[r2SCAN] In4Al2N3AsP2 (R3): unit-cell volume (hexagonal axes, 36 atoms) = 668.3 Å³
[PET-OMAD-S (machine-learned potential)] YScAl4N6 (Cm): unit-cell volume = 286.7 Å³, number of atoms in the cell = 24